* amorphous Sc2O3 on monolayer MoS2: dielectric-dependent PBE0 (remark: a learned potential made the glass; this method failed its lab check) calculated insulator gap 5.777 eV
* amorphous Al0.6Zr0.4O1.7 on GaN: dielectric-dependent PBE0 (remark: a learned potential made the glass) calculated insulator gap 6.638 eV
* NbTaO5/4H-SiC stack: dielectric-dependent PBE0 (remark: a learned potential made the glass) calculated insulator gap 5.09 eV
* amorphous ZnZrO3 on 4H-SiC: dielectric-dependent PBE0 (remark: a learned potential made the glass) calculated insulator gap 5.068 eV